Calculated properties

Calculations on the gadolinium oxide GdO$_2$ (C2/m) with HSE06 hybrid DFT yield a calculated band gap of 5.50 eV.
Calculations on the lead cerium bromide PbCeBr$_6$ (R$\bar{3}$) with r²SCAN+rVV10 yield a m$_e$* (DOS) of 43 m_e, an effective density of states in the conduction band at 300 K of 7e+21 cm^-3, an energy separation to the next conduction band of 0.11 eV, a hole mass of 2.7 m_e, a hole DOS effective mass of 6.1 m_e and a 300 K effective density of valence-band states N$_V$ of 3.8e+20 cm^-3.
Calculations on Y$_2$CoCuAl$_4$ intermetallic (Amm2) with r2SCAN meta-GGA yield an interband imaginary permittivity ε″ at 0.5 eV of 36, an interband imaginary permittivity ε″ at 0.75 eV of 24, an interband imaginary permittivity ε″ at 1 eV of 23, an interband imaginary permittivity ε″ at 1.25 eV of 32, an interband imaginary permittivity ε″ at 1.5 eV of 26 and an interband imaginary permittivity ε″ at 2 eV of 21.
Calculations on the iridium zinc germanide Ir$_2$ZnGe (Fm$\bar{3}$m) (same cell size and shape as Ni$_2$ZnGe) with r2SCAN meta-GGA yield an electron-phonon coupling constant λ of 0.358 and an electronic mean free path at T = 300 K of 32.94 nm.
Calculations on the Cu 2p3/2 core level of Ba2 Cu1 O7 Si2 (P$\bar{4}$2$_1$m) with HSE06 hybrid DFT yield a binding energy with respect to the top of the valence band of 928.76 eV.
With r2SCAN meta-GGA, we obtain for SrIrZn$_2$ intermetallic (R3m) a cell volume per atom of 22.1 Å^3/atom.
With r²SCAN+rVV10, we obtain for Zr$_5$CuBi$_3$ intermetallic (P6$_3$/mcm) an enthalpy of formation of -0.51 eV/atom.
Calculations on MgV4S8 (R-3m) with r2SCAN meta-GGA yield a mean Bader charge on magnesium atoms of 1.71 e, a mean Bader charge on vanadium atoms of 1.57 e and a mean Bader charge on sulfur atoms of -1.00 e.
Calculations on C10H11N3O (Cc) with HSE06 hybrid DFT yield a calculated band gap of 3.37 eV.
With r²SCAN+rVV10 with HSE06 band edges, we obtain for ZrNCl monolayer in contact with Pd(111) (remark: this method failed a lab check: a barrier's change between two contacts, against spectra) a Schottky barrier to the conduction band of 0.207 eV and a Schottky barrier to the valence band of 2.675 eV.
With r2SCAN meta-GGA, we obtain for Cu2 S3 Te1 (Cc) a barycentre of the filled part of the S 3p band referenced to the valence band edge E$_v$ of -3.97 eV.
With r2SCAN meta-GGA, we obtain for B1 C1 Co2 La1 (Cmcm) an EFG tensor eigenvalue V$_{zz}$ for C of -2.34 ×10²¹ V/m² and a η$_Q$(C) of 0.59.
Calculations on the strontium lead nickel oxide Sr$_3$PbNiO$_6$ (R$\bar{3}$c) with r²SCAN+U yield a hull distance of 0.0 meV/atom, a density of 6.70 g/cc and an E$_{form}$ (SOC) of -2.264 eV/atom.
With r2SCAN meta-GGA, we obtain for the manganese chromium selenide MnCr$_2$Se$_4$ (Fd$\bar{3}$m) a calculated minimum direct band gap of 1.06 eV.
With r2SCAN meta-GGA, we obtain for Ge-doped Co at 700 K a grain boundary segregation free energy of -0.356 eV, a strongest segregation energy of -0.437 eV and a lattice volume expansion per solute atom of 2.526 Å^3.
Calculations on inverse spinel NFO (Imma) (temperature: 300, mass of: Ni, mass: 6.9) with Boltzmann equation in r²SCAN+U, with Ni's mass set to 6.9 (remark: without scattering by spins) yield a directionally averaged κ$_L$ at 300 K from the r2SCAN+U phonon BTE with one element's mass altered of 28.10 W/m·K, a κ$_L$ along the highest-κ$_L$ direction with one element's mass modified (BTE, r²SCAN+U, 300 K) of 29.39 W/m·K, a lattice thermal conductivity along the least conductive direction at 300 K (BTE, r2SCAN+U, atomic mass of one element modified) of 25.83 W/m·K, a ratio of κ$_{ph}$ in the most conductive direction to that in the least conductive at 300 K with one element assigned a different mass (BTE, r2SCAN with Hubbard U) of 1.14, a mean lattice thermal conductivity κ$_l$ at 300 K with all elements monoisotopic and one assigned a different mass (Boltzmann transport, r2SCAN with a Hubbard U) of 28.23 W/m·K and a κ$_L$ along a at 300 K (r2SCAN+U BTE, one element's mass changed) of 29.08 W/m·K.
Calculations on the rubidium gadolinium iodide Rb$_3$GdI$_6$ (C2) with r²SCAN+rVV10 yield an EFG tensor eigenvalue V$_{zz}$ for Gd of 1.54 ×10²¹ V/m², a η$_Q$(Gd) of 0.99, a Gd quadrupolar coupling magnitude of 47.2 MHz and a highest Gd NQR frequency of 27.2 MHz.
Calculations on a $\mathrm{As_{Te}}$ center (site 1 of 2) in Pt1 S3 Sn1 Te1 (Cm) (substituted fraction x = 1/4) with r2SCAN meta-GGA yield an average DOS within approximately ±0.4 eV of the Fermi level of 0.179 states/eV per atom.
With r²SCAN+rVV10, we obtain for CaScBi intermetallic (P4/nmm) a calculated band-gap energy (incl. SOC) of 0.00 eV.
With r²SCAN+rVV10 shifted to the HSE06 gap, we obtain for the potassium sodium gold phosphide K$_3$Na$_2$AuP$_2$ (P6$_3$/mmc) a calculated E$_{onset}$ − E$_g$ of 0.44 eV, a lowest photon energy with direct absorption coefficient α$_{dir}$ ≥ 10 μm⁻¹ of 2.34 eV, an absorption coefficient at 589 nm from direct transitions of 4.6 per μm and an ideal PCE at 0.5 μm absorber thickness (direct transitions only) of 22.5 %.
With r2SCAN meta-GGA, we obtain for Mg3 O14 P4 Sr1 (P2$_1$/c) an average Sr vibrational frequency ω$_{av}$ of 122 cm^-1, an average Mg vibrational frequency ω$_{av}$ of 309 cm^-1, an average P vibrational frequency ω$_{av}$ of 652 cm^-1 and an average O vibrational frequency ω$_{av}$ of 532 cm^-1.
Calculations on Sn3GeO8 (C222) with SevenNet-l3i5+D3(BJ) (machine-learned potential) yield a K$_0$ of 145 GPa.
Calculations on magnesium fluorotitanate (MgTiF$_6$) (R$\bar{3}$) (T = 600 K) with r2SCAN meta-GGA yield a size of cubic forces relative to harmonic forces in per cent for classical thermal motion of 25, a percentage contribution of four-phonon processes to the scattering of heat-carrying phonons of 31 and a coherence contribution to lattice thermal conductivity in percent of 31.
Calculations on Ca3CdSn3 (C2/m) with r2SCAN meta-GGA yield an enthalpy of formation of -0.65 eV/atom.
Calculations on Tl(0001) in contact with baddeleyite-type HfO$_2$($\bar{1}$11) with r²SCAN+rVV10 (remark: this method failed a lab check: a work of adhesion's change between two substrates) yield a work of separation of 0.52 J/m^2, an interfacial work of adhesion (bounded above by 2γ of the metal) of 0.52 J/m^2 and a contact angle θ of 84 °.
With r2SCAN meta-GGA, we obtain for the rhodium niobium oxide RhNbO$_4$ (P2/c) an energy separation between the two highest valence bands of 0.36 eV.
Calculations on LaAl2Ge2 (P-3m1) with r2SCAN meta-GGA yield a number of electrons in occupied 5d states per La atom of 2.2, an occupied La 5d band center relative to the Fermi level of -2.80 eV, a number of electrons in occupied 4f states per La atom of 0.2, an occupied La 4f band center relative to the Fermi level of -2.02 eV, a number of electrons in occupied 3p states per Al atom of 1.8 and an occupied Al 3p band center relative to the Fermi level of -4.79 eV.
Calculations on a neutral Ge vacancy (site 2 of 3) in Sr2Rh3PdGe4 (P-4m2) (30-atom cell, from the pure elements) with DFT (PBEsol) yield a formation enthalpy of 1.80 eV.
Calculations on the scandium indium aluminum nitride Sc$_2$InAlN$_4$ (P4mm) with HLE17 (remark: doubtful) yield a harmonic average of the effective mass of holes over crystal directions of 0.749 m_e.
With r²SCAN+rVV10 with HSE06 band edges, we obtain for a $\mathrm{F_{Te}}$ center in magnesium cadmium telluride MgCdTe$_2$ (R3m) (Wyckoff site 3a, (x, y, z) = (0, 0, 0.37), atomic chemical potentials minimizing the defect formation energy) an energy of formation for net charge +1 with the electron chemical potential at the VBM of 0.74 eV and an energy of formation for net charge -1 with the electron chemical potential at the VBM of 3.74 eV.
With DFT (PBEsol), we obtain for Cu2 Lu2 S2 Se1 Te1 (Cm) (remark: without LO-TO splitting) an ω$_{max}$(Γ) of 292 cm^-1.
With r²SCAN+U, we obtain for the barium manganese vanadium oxide BaMnV$_2$O$_8$ (C2/m) an elastic constant C$_{46}$ of -6.5 GPa.